Simulation summary

When a Ni_{Ti} center in ordered PbZr0.5Ti0.5O3 (R3m) is calculated with r²SCAN with HSE06 band edges, the transition level ε(+2/0) measured down from the CBM is 3.66 eV, the transition level ε(0/−1) measured from the VBM is 1.05 eV, the transition level ε(0/−1) measured down from the CBM is 2.83 eV, the transition level ε(−1/−2) measured from the VBM is 1.10 eV and the transition level ε(−1/−2) measured down from the CBM is 2.78 eV.